Simulation summary

r2SCAN+DMFT at 600 K run on Nb2TiO6 [#150] finished: magnetic ions' share of the states at the poorer edge of the gap by DMFT, taken as 0 if there is no gap or a wide band sets it = 0.00 %, electronic heat capacity coefficient by DMFT = 33.3 mJ/(mol K²)
PBEsol+DMFT at 600 K with a fixed double counting run on Al6Ga2Co [#189] finished: magnetic ions' share of the states at the poorer edge of the gap by DMFT, taken as 0 if there is no gap or a wide band sets it = 0.00 %, electronic heat capacity coefficient by DMFT = 6.3 mJ/(mol K²)